DFT results

crystal; space group; theory; result
Mg₂PbS₃; P3̄m1; r2SCAN; "unit cell volume 123.0 Å³; number of formula units Z 1; volume per atom 20.50 Å³"
VCo₂; Immm; PBEsol; "unit cell volume 65.32 Å³; number of atoms in the cell 6; volume per atom 10.89 Å³"
ordered Ga₀.₇₅Al₀.₂₅Sb; Amm2; SOGGA11; "unit cell volume (16 atoms) 465.0 Å³; volume per atom 29.06 Å³"
CdSiF6; R-3; PBEsol; unit cell volume (hexagonal axes, Z = 3) 304.7 Å³
TiNb₃S₄Se₄; P3m1; rVV10; "unit cell volume 259.0 Å³; number of formula units Z 1"
In₂GaAlSe₆; P6̄m2; PBEsol; "unit cell volume 243.4 Å³; number of formula units Z 1; volume per atom 24.34 Å³"
NiAs-type IrSn; -; r2SCAN; "unit cell volume 77.64 Å³; number of atoms in the cell 4"
CaNiO; P4₂/mmc; PBEsol; unit cell volume (Z = 2) 84.43 Å³
Ba₂LaTaO₆; C2/m; HSE06; "unit cell volume 321.3 Å³; number of formula units Z 2"
3R-NbS₂; -; r2SCAN+D3(BJ); "unit cell volume (hexagonal axes) 174.9 Å³; number of atoms in the cell 9"
ordered CdTe₀.₅S₀.₅; P4̄m2; Stillinger-Weber (force field); unit cell volume (4 atoms) 116.5 Å³
MoPd₂; Immm; r2SCAN; "unit cell volume 88.81 Å³; number of formula units Z 2"
BiRhO2S; P4mm; PBE; "unit cell volume (Z = 1) 82.33 Å³; volume per atom 16.47 Å³"
cubic perovskite CsCaI₃; -; r2SCAN+rVV10; "unit cell volume 228.0 Å³; number of atoms in the cell 5; volume per atom 45.60 Å³"
HgZn8; I4/mmm; r2SCAN; "unit cell volume (Z = 2) 275.9 Å³; volume per atom 15.33 Å³"
Cu4I3Br; Pm; r2SCAN; "unit cell volume 213.5 Å³; number of formula units Z 1"
cubic SrCl₂; -; rev-vdW-DF2; unit cell volume (12 atoms) 336.7 Å³
NaSrHfNbO₆; F4̄3m; SevenNet-0+D3(BJ) (machine-learned potential); unit cell volume (Z = 4) 534.6 Å³
TlMgInCl₆; P312; B3PW91; "unit cell volume (Z = 1) 273.7 Å³; volume per atom 30.41 Å³"
Cu₄Zn₂SiGeS₈; Amm2; SevenNet-l3i5 (machine-learned potential); "unit cell volume 597.0 Å³; number of formula units Z 2; volume per atom 18.66 Å³"
Cu₃Cr₂MnO₆; C2/m; PBE+U; "unit cell volume 281.0 Å³; number of formula units Z 2"
Mg3TeO6; R-3; r2SCAN; "unit cell volume (hexagonal axes) 661.2 Å³; number of atoms in the cell 60; volume per atom 11.02 Å³"
CaGaNO; Pca2₁; MACE-MPA-0 (machine-learned potential); unit cell volume (16 atoms) 231.1 Å³
MnZrV₂O₈; P2; r2SCAN+U; unit cell volume (Z = 1) 125.5 Å³